{"formula": "Cs4Tc6Se13", "sg": "C2/c", "xc": "r2SCAN+rVV10", "electron effective mass along a direction 13° from the reciprocal axis c* [m₀]": 43}
{"formula": "K6AmO6", "sg": "R-3", "xc": "DFT (r2SCAN)", "electron mass m* in the basal (ab) plane [m₀]": 24, "effective electron mass in the c direction [m₀]": 43}
{"formula": "LaPN2", "sg": "C2/c", "xc": "DFT (r2SCAN)", "m_e* (8° from [10−1]) [m₀]": 0.63, "m_e* along b [m₀]": 0.72, "m_e* (8° from [101]) [m₀]": 0.99}
{"formula": "InTa2F11", "sg": "Ibam", "xc": "DFT (r2SCAN)", "m_e* along b [m₀]": 2.6, "conduction-band effective mass along a [m₀]": 2.9}
{"formula": "Tl2MoOF5", "sg": "I4mm", "xc": "r2SCAN+U+rVV10", "electron mass m* in the basal (ab) plane [m₀]": 3.6, "effective electron mass in the c direction [m₀]": 5.2}
{"formula": "Na2Zr(OH)6", "sg": "P-3", "xc": "r2SCAN+rVV10", "electron mass m* in the basal (ab) plane [m₀]": 7.4, "effective electron mass in the c direction [m₀]": 1.5}
{"formula": "Sr3Cr2TiO9", "sg": "C2", "xc": "r2SCAN+U", "effective mass of conduction electrons along a direction inclined 3° to the reciprocal lattice vector a* [m₀]": 8.7, "m_e* along b [m₀]": 15, "electron effective mass in a direction tilted 3 degrees from the c axis [m₀]": 39}
{"formula": "YAcO2S", "sg": "P4mm", "xc": "DFT (r2SCAN)", "electron mass m* in the basal (ab) plane [m₀]": 0.80, "effective electron mass in the c direction [m₀]": 1.4}
{"formula": "Cs2H2F", "sg": "C2/m", "xc": "r2SCAN+rVV10", "m_e* along b [m₀]": 0.50, "electron effective mass along a direction 10° from the reciprocal axis c* [m₀]": 0.57, "electron m* at 10° relative to the a axis [m₀]": 0.80}
{"formula": "SrC2O4·H2O", "sg": "P-1", "xc": "DFT (r2SCAN)", "m_e* (17° from [1−11]) [m₀]": 2.4, "m_e* (26° from [1−1−1]) [m₀]": 4.3, "m_e* (18° from [110]) [m₀]": 18}
{"formula": "TlAlI4", "sg": "P21/c", "xc": "r2SCAN+rVV10", "electron m* at 22° relative to the a axis [m₀]": 0.68, "conduction-band effective mass along the [101] axis [m₀]": 1.3, "m_e* along b [m₀]": 3.2}
{"formula": "C28H20N2", "sg": "P-1", "xc": "r2SCAN+rVV10", "m_e* (15° from [01−1]) [m₀]": 1.7, "electron m* at 9° relative to the a axis [m₀]": 3.9, "m_e* (4° from [1−1−1]) [m₀]": 16}
{"formula": "FrTl3Br8", "sg": "P-3m1", "xc": "r2SCAN+rVV10", "electron mass m* in the basal (ab) plane [m₀]": 0.29, "effective electron mass in the c direction [m₀]": 2.4}
{"formula": "Sr(OH)I·4H2O", "sg": "P-1", "xc": "r2SCAN+rVV10", "electron m* at 19° relative to the a axis [m₀]": 0.36, "electron effective mass at 18° from the normal to the ac plane [m₀]": 0.40, "electron effective mass along a direction 5° from the reciprocal axis c* [m₀]": 0.52}
{"formula": "Zn2NiF6", "sg": "C2/m", "xc": "r2SCAN+U", "m_e* along b [m₀]": 8.0}
{"formula": "PbYAgF6", "sg": "P-31c", "xc": "DFT (r2SCAN)", "electron mass m* in the basal (ab) plane [m₀]": 0.75, "effective electron mass in the c direction [m₀]": 1.1}
{"formula": "WMo2Se6", "sg": "P-6m2", "xc": "r2SCAN+rVV10", "electron mass m* in the basal (ab) plane [m₀]": 0.66, "effective electron mass in the c direction [m₀]": 0.65}
{"formula": "CoTeO4", "sg": "P2/m", "xc": "r2SCAN+U+rVV10", "m_e* along b [m₀]": 0.37, "electron m* at 10° relative to the a axis [m₀]": 0.54, "electron effective mass along a direction 10° from the reciprocal axis c* [m₀]": 0.70}
{"formula": "SrCaZnP2", "sg": "Cmc21", "xc": "DFT (r2SCAN)", "conduction-band effective mass along a [m₀]": 0.16, "effective electron mass in the c direction [m₀]": 0.74, "m_e* along b [m₀]": 1.1}
{"formula": "C21H14F2OS", "sg": "P21", "xc": "r2SCAN+rVV10", "m_e* (3° from [101]) [m₀]": 1.6, "conduction-band effective mass along the [10−1] axis [m₀]": 4.8, "m_e* along b [m₀]": 6.6}
{"formula": "GaTa2V2Se8", "sg": "Imm2", "xc": "DFT (r2SCAN)", "m_e* along b [m₀]": 0.62, "conduction-band effective mass along a [m₀]": 1.6, "effective electron mass in the c direction [m₀]": 5.3}
{"formula": "Cu2ZnSiSe4", "sg": "I-42m", "xc": "DFT (r2SCAN)", "electron mass m* in the basal (ab) plane [m₀]": 0.13, "effective electron mass in the c direction [m₀]": 0.16}
{"formula": "Ra2Sc2O5", "sg": "Pbam", "xc": "DFT (r2SCAN)", "effective electron mass in the c direction [m₀]": 0.80, "conduction-band effective mass along a [m₀]": 1.4, "m_e* along b [m₀]": 2.2}
{"formula": "wurtz-stannite Cu2MgSiSe4", "xc": "DFT (r2SCAN)", "effective electron mass in the c direction [m₀]": 0.17, "conduction-band effective mass along a [m₀]": 0.18, "m_e* along b [m₀]": 0.20}